Simulation summary

Calculations on hexagonal Ti3C2Bi (No. 194) with DFT-r2SCAN yield an enthalpy of formation of -0.73 eV per atom.

With r²SCAN+DMFT at 600 K with a fixed double counting, paramagnetic, we obtain for Mn2Fe (I4/mmm) a calculated paramagnetic-phase band gap from dynamical mean-field theory of 0.0 eV, a largest equal-time local moment along one axis in DMFT of 2.98 μ_B and a local magnetic moment at long times in dynamical mean-field theory of 2.42 μ_B.

With DFT-r2SCAN, we obtain for Ti3Ru4Ga (Pmmm) a ħω_p (intraband, unscreened) of 4.02 eV, a minimum unscreened ħω_p over polarizations of 3.25 eV, an energy of the lowest plasmon mode of 12.74 eV, a solar absorptance of an opaque sample of 45 %, a visible light transmission (VLT) through a 10 nm film of 11 % and a width of the photon-energy range with hyperbolic dispersion of 0.01 eV.

Calculations on tetragonal Ba3SrCa2 (No. 123) with DFT-r2SCAN yield an energy of cohesion of 1.97 eV per atom and a mass density of 2.83 g/cm³.

With DFT-r2SCAN, we obtain for rhombohedral BaMg2Ag (No. 160) a principal component of the electric field gradient at the barium site of -4.47 ×10²¹ V/m², a Ba-site field-gradient asymmetry parameter of 0.00, a Ba quadrupolar coupling constant C_Q (absolute value) of 25.5 MHz, a frequency of the uppermost Ba NQR line of 12.8 MHz, a principal component of the electric field gradient at the silver site of 10.6 ×10²¹ V/m² and an Ag-site field-gradient asymmetry parameter of 0.00.

Calculations on an Au(100)/PdS(001) stack with r²SCAN+rVV10 (remark: this method failed a lab check: work of separation) yield a work of separation (WoS) of 1.59 J m⁻².

Calculations on Y2CoCrO6 (P21/c) with r²SCAN+U yield an enthalpy of formation of -2.91 eV per atom.

Calculations on the amorphous ZrO2/largely disordered Y3Pt interface with r²SCAN with HSE06 band edges (remark: a learned potential made the glass; doubtful) yield a p-type Schottky barrier of 4.441 eV.

With DFT-r2SCAN, we obtain for TiFe3 (Fm-3m) an interband ε_2 at 3 eV of 16 and an interband ε_2 at 5 eV of 6.8.

With SevenNet-0 (machine-learned potential), we obtain for tetragonal Pb2MgSi2O7 (No. 113) a cell volume per atom of 14.8 Å3/atom.

Calculations on DyWB4 (Pbam) with DFT-r2SCAN yield a shortest B–B distance of 1.76 Å, a shortest W–B bond length of 2.36 Å and a shortest Dy–B bond length of 2.67 Å.

Calculations on monoclinic FrHg3Cl7 (No. 12) with DFT-HSE06 yield a calculated band gap of 3.45 eV.

Calculations on monoclinic Fe(SeO4)F (No. 15) with r²SCAN+U yield an elastic stiffness C46 of -0.2 GPa.

Calculations on monoclinic Mn5S8 (No. 12) with DFT-r2SCAN yield an enthalpy of formation of -0.85 eV per atom.

Calculations on cubic U3Si (triuranium silicide) (No. 221) with DFT-r2SCAN yield a spontaneous magnetization of 0.25 T and a P(E_F) of 30 %.

With DFT-r2SCAN, we obtain for orthorhombic SrGeOS2 (No. 19) a high-frequency edge of the phonon DOS of 835 cm-1, a zone-center wavenumber ν_LO of the highest longitudinal mode of 835 cm-1, an average phonon frequency of 257 cm-1, a Θ_D from the first moment of the phonon DOS of 493 K, a largest phonon band gap of 172 cm-1 and a zero-point energy (ZPE) of 47.8 meV atom⁻¹.

Calculations on Cs2NbSBr5 (I4mm) with r²SCAN+rVV10 yield a cell volume per atom of 33.2 Å3/atom.

Calculations on ScMnGa2 (Cmcm) with DFT-r2SCAN yield a magnetization M of 0.80 Bohr magnetons per atom.

Calculations on tetragonal CuGaSnS4 (No. 82) with DFT-r2SCAN yield an electron Fröhlich coupling constant of 0.379, a stabilisation energy of the electron polaron of 13 meV, an electron-polaron mass m_pol of 0.25 mₑ, a dimensionless Fröhlich hole–phonon coupling constant of 0.798 and a hole-polaron binding energy E_b of 27 meV.

Calculations on the (110) surface of LaYNi2Ge4 (Amm2) (7.4 Å film) with DFT-PBEsol yield a density of states N(E) averaged over approximately E_F ± 0.2 eV of 0.621 states/eV per atom.

Calculations on a nanosheet of Po3Bi2 (2L, θ = 180°, Po aligned over a deeper Po atom) with rev-vdW-DF2 yield an adhesion energy between the two layers of 0.372 J m⁻².

With r²SCAN+rVV10, we obtain for cubic Zr(BH4)4 (No. 215) a Zr 4d orbital occupancy per atom of 2.5, a band center ε_4d − E_VBM of occupied Zr states of -2.57 eV, a B 2p orbital occupancy per atom of 2.6, a band center ε_2p − E_VBM of occupied B states of -1.32 eV, a H 1s orbital occupancy per atom of 0.9 and a band center ε_1s − E_VBM of occupied H states of -2.52 eV.

With DFT-r2SCAN, we obtain for hexagonal MgZrZn4 (No. 191) a plasma energy of 5.26 eV, a root mean square (RMS) electron velocity on the Fermi surface of 7.62 ×10⁵ m/s, an electrical resistivity times electron MFP of 14.0 ×10⁻¹⁶ Ω m², a smallest principal plasma frequency of 4.99 eV, a max. plasma freq. of 5.78 eV and an electrical resistivity times electron mean free path (ρ·λ) for transport along the best axis of 12.0 ×10⁻¹⁶ Ω m².

Calculations on triclinic IrCu7Zn4 (No. 2) with DFT-r2SCAN yield an enthalpy of formation of -0.07 eV per atom.